Simulation summary

Within DFT (r2SCAN), La₂NiPt₃P₄ (P4̄m2) is found to have a ratio of absorption cross-section to particle volume for a small sphere suspended in water at wavelengths of 400 to 700 nm of 15 μm²/μm³ and a ratio of absorption cross-section to particle volume for a small sphere suspended in water at wavelengths of 700 to 1350 nm of 7.1 μm²/μm³.
Within r2SCAN + SOC, AgI (F4̄3m) is found to have an electrical conductivity per relaxation time σ/τ of the undoped material at 900 K of 0.00024 ×10¹⁸ per Ω m s.
ZrW₂S₂Se₄ (C2) was studied in DFT-PBEsol, where its calculated VBM–CBM gap equals 0.00 eV.
Within hybrid DFT (HSE06), Si on Ga's site next to a vacancy of O in InGaZnO4 (P2/m) (an ordered alloy) is found to have a (3+/+) thermodynamic transition level above the valence band edge of 2.25 eV and a (3+/+) thermodynamic transition level below the conduction band edge of 0.73 eV.
Within r2SCAN+rVV10, Rb₂PbCl₆ (Fm3̄m) is found to have a density-of-states mass of conduction electrons of 0.40 m₀, an electron effective density of states (Nc) at 300 K of 6.4e+18 cm⁻³, an E_CB2 − E_CB1 of 4.89 eV, a hole mass of 2.1 m₀, an effective hole mass for density of states calculations of 7.8 m₀ and a N_V (300 K) of 5.5e+20 cm⁻³.
Within DFT (r2SCAN), Ta₄Fe₃ (I4/mmm) is found to have a Fe–Fe nearest-neighbor distance of 2.59 Å and a nearest-neighbour Ta–Fe distance of 2.63 Å.
Hf₂BiP (R3m) was studied in DFT (r2SCAN), where its real relative permittivity (n² − k²) at 633 nm equals 7.7 and its imaginary part of the relative permittivity at 633 nm equals 22.
CsTmO₂ (R3̄m) was studied in DFT (r2SCAN), where its enthalpy of formation equals -2.80 eV per atom.
SrBaBr₂ (R3̄m) (cell parameters taken from SrCaBr₂) was studied in hybrid DFT (HSE06) (remark: without LO-TO splitting), where its ω_max(Γ) equals 145 cm-1.
Within DFT (r2SCAN), Nb2GeSiSb2 (P-4m2) is found to have a shear modulus μ of 99.4 GPa, a modulus of elasticity in tension of 240 GPa, a Poisson ratio (ν) of 0.21, a density of 7.85 g/cm^3, a bulk modulus under hydrostatic loading of 137 GPa and an elastic anisotropy index Aᵁ of 0.08.
Eu2Au6Al3 (R-3c) was studied in DFT (r2SCAN), where its bulk elastic modulus equals 98 GPa.
Holes in Rb₃Au₃Sb₂ (R3̄m) was studied in r2SCAN + SOC (remark: The undoped crystal's own electrons and holes change the coefficient by 10 μV/K or more up to 10¹⁸ per cm³ at 900 K, and the second set's often at heavier doping and lower temperature too. Those values hang on the gap, and on giving electrons and holes the same relaxation time. r2SCAN usually makes a gap too narrow. HSE06 gives these bands a gap of 1.46 eV), where its Seebeck coefficient at 600 K and a carrier concentration of 1e+18 cm⁻³ equals 684 uV/K, its Seebeck coefficient at 600 K and a carrier concentration of 1e+19 cm⁻³ equals 486 uV/K, its Seebeck coefficient at 600 K and a carrier concentration of 1e+20 cm⁻³ equals 289 uV/K and its Seebeck coefficient at 600 K and a carrier concentration of 1e+21 cm⁻³ equals 105 uV/K.